TiGeSi2O8 [Immm], +1.6% biaxial strain in the (001) plane, other dimensions held | DSH | calculated smallest direct gap: 4.902 eV